crystal; symmetry; system; functional; remark; result
calcium titanium fluoride CaTiF₅; C2/c, monoclinic; (1 1 2̄) face, outermost layer F, subsurface F and F; r2SCAN+U; -; "occupied surface-state energy relative to the VBM 0.88 eV; mean of the two principal surface stresses (tension positive) 0.8 N/m"
Co-Ni-Al compound CoNi₃Al₄; P4/mmm, tetragonal; -; r2SCAN meta-GGA; -; "V_zz at the Co nucleus 0.55 ×10²¹ V/m²; asymmetry parameter of the electric field gradient at Co 0.00; modulus of the cobalt nuclear quadrupole coupling e²Qq/h 5.61 MHz; frequency of the uppermost Co NQR line 1.20 MHz"
CsRbSeF₆; P3m1, trigonal; -; r2SCAN meta-GGA; -; "distance between the nearest selenium and fluorine atoms 1.87 Å; distance between the nearest rubidium and fluorine atoms 2.97 Å; distance between the nearest cesium and fluorine atoms 3.12 Å"
calcium rhodium boride Ca₂RhB₁₀; Pbam, orthorhombic; -; r2SCAN meta-GGA; -; "average volume of calcium atoms by Bader partitioning 12.4 Å^3; average volume of rhodium atoms by Bader partitioning 17.1 Å^3; average volume of boron atoms by Bader partitioning 9.4 Å^3"
CsRbMgF4; I4mm; -; r2SCAN meta-GGA; -; "average volume of cesium atoms by Bader partitioning 32.2 Å^3; average volume of rubidium atoms by Bader partitioning 25.2 Å^3; average volume of magnesium atoms by Bader partitioning 4.6 Å^3; average volume of fluorine atoms by Bader partitioning 15.0 Å^3"
CuSi₃P₄; Fmm2, orthorhombic; -; r2SCAN meta-GGA; -; V/N 18 Å³/atom
Ba₂NdSbO₆; R3̄, rhombohedral; Mg_{Nd}; r2SCAN with HSE06 band edges; further charges may be stable; "number of unpaired electrons outside 4f shells in charge state +1 0.00; number of unpaired electrons outside 4f shells in charge state 0 1; number of unpaired electrons outside 4f shells in charge state -1 0.00"
ZnAl₂Se₃S; P1, triclinic; -; r2SCAN meta-GGA; signs depend on the cell's orientation; "ionic Pockels coefficient r41 0.26 pm/V; ionic Pockels coefficient r52 0.24 pm/V; ionic Pockels coefficient r63 0.11 pm/V; ionic Pockels coefficient r51 -0.08 pm/V; ionic Pockels coefficient r43 0.06 pm/V; ionic Pockels coefficient r42 0.03 pm/V"